Computed values

When GdMnSb2O8 (P2) is calculated with DFT-HSE06 (remark: another spin order may be lower), the net magnetic moment is 11.00 μB/formula unit.